Crystal  Space group  Functional  Remark  Magnetic moment per atom [Bohr magnetons per atom]  lab value
KNaTe  P4/nmm  r2SCAN+rVV10  -  0.00  -
CuCoO3  R-3  r2SCAN+U  -  0.00  -
YAl2Si2  P-3m1  PBE  -  0.00  -
ScIrC  P213  r2SCAN  -  0.00  -
TlAlTi2O6  Immm  r2SCAN+rVV10  -  0.00  -
double perovskite Ba2ScSbO6  -  r2SCAN+rVV10  -  0.00  -
Cu3HgS8  R-3  r2SCAN+rVV10  -  0.00  -
LiAuGa2  Fm-3m  r2SCAN  -  0.00  -
NaMnO4 (sodium permanganate)  Cmcm  PBE  -  0.00  -
BaW2TeO9  P21  r2SCAN  -  0.00  -
YCo3Si2  P6/mmm  PBE  -  0.00  -
BaAl2SiS6  P1  r2SCAN+rVV10  -  0.00  -
La3Ni2Ge2As  R-3m  r2SCAN  the magnetic order is undecided  0.07  -
CaHgO2  R-3m  PBE  -  0.00  -
Ba2Tl3Sn  P3m1  r2SCAN  -  0.00  -
wolframite indium tantalate  -  PBE  -  0.00  -
ammonium fluoride-I  -  r2SCAN+rVV10  -  0.00  -
Gd2OSe2  Pnma  r2SCAN  -  0.00  -
ScO(OH)  Cmc21  r2SCAN+rVV10  -  0.00  -
Bi2FeCrO6  R3  r2SCAN  -  0.20  -
CuFe5O8  F-43m  r2SCAN+U  -  1.07  Cu0.5Fe2.5O4 (alloy, spinel, Fd-3m): saturation moment per atom = 0.723 μB (polycrystal, quenched from 1150 °C)
NaRhGe  P4/nmm  r2SCAN  -  0.00  -
FeSbO4 (iron antimonate)  Pmn21  r2SCAN+U  -  0.00  -
AcPdBi  P63mc  PBEsol  -  0.00  -
chalcopyrite copper gallium sulfide  -  HSE06  -  0.00  -
MgPdSi  F-43m  r2SCAN  -  0.00  -
BaNiF4  Cmc21  PBE  -  0.00  -
AuF (gold(I) fluoride)  P63/mmc  r2SCAN  -  0.00  -
PtPb4  P4/nbm  r2SCAN  -  0.00  -
CaBC5  C2  r2SCAN  -  0.00  -
CsSn2Br5  I4/mcm  r2SCAN+rVV10  -  0.00  -
HfN2  I4/mcm  r2SCAN  -  0.00  -